formula	symmetry	method	result
SnSi3O8	Immm	PBEsol	volume of the conventional unit cell (24 atoms) 214.2 Å³
tetragonal ordered HgS₀.₅Se₀.₅	P4̄m2, No. 115	SevenNet-0 (machine-learned potential)	volume of the conventional unit cell 115.7 Å³; number of atoms in the cell 4
chalcopyrite ZnGeN₂	-	r2SCAN	cell volume V 181.1 Å³; number of atoms in the cell 16
orthorhombic ordered GaSn₀.₅Ge₀.₅S₃	Fdd2, No. 43	r²SCAN+rVV10	volume of the unit cell (160 atoms) 3778 Å³
orthorhombic YbCO₃	Pmmn, No. 59	r2SCAN	unit cell volume 105.0 Å³; number of atoms in the cell 10
Hf3Ir	I-42m	r2SCAN	unit cell volume (32 atoms) 643.2 Å³
Ag3TeBr	R3	r²SCAN+rVV10	unit cell volume (hexagonal axes, Z = 3) 370.9 Å³
orthorhombic Y₂Ge	Amm2, No. 38	r2SCAN	cell volume 801.9 Å³; number of atoms in the cell 30
Ti2CAs	R-3m	MACE-MPA-0 (machine-learned potential)	unit cell volume (hexagonal axes) 159.4 Å³; number of atoms in the cell 12
trigonal In₂Ga₃AlN₆	P3m1, No. 156	PET-MAD-S 1.6 (machine-learned potential)	cell volume V 150.6 Å³; number of formula units Z 1; volume per atom 12.55 Å³
monoclinic SnSi₂O₆	C2, No. 5	rigid-ion Morse (force field)	unit cell volume (Z = 2) 266.9 Å³
cubic Cs₂NaScF₆	Fm3̄m, No. 225	r2SCAN	unit cell volume 685.8 Å³; number of formula units Z 4; volume per atom 17.15 Å³